DFT results

Calculations on Sc$_5$AsS$_5$ in C2/m with DFT (r2SCAN) yield a C$_{11}$ of 164 GPa, a C$_{12}$ of 31.7 GPa, a C$_{13}$ of 48.4 GPa, a C$_{22}$ of 212 GPa, a C$_{23}$ of 32.8 GPa and a C$_{33}$ of 176 GPa.